Simulation summary

According to r2SCAN, Sr₂Cu₂Ag [Immm, #71] has a volume per atom of 24.1 Å^3/atom.
At the r2SCAN+rVV10 level, PtAl (110) (P2₁3) deposited on BAs (110) (F4̄3m) (remark: this method failed a lab check: work of separation) shows a work of separation of 2.31 J/m^2.
According to PBEsol, Ta₂Nb₂AsN₃ [Pmm2, #25] (+1.6% biaxial strain in the (001) plane) has an energy relative to the unstrained structure of 10.82 meV atom⁻¹ and a mean biaxial stress (tension positive) of 8.739 GPa.
At the r2SCAN level, YRuPdGe₂ [I4̄m2, #119] shows an optical dielectric constant (real part, 633 nm) of -6.3 and a dielectric loss factor ε″ at 633 nm wavelength of 15.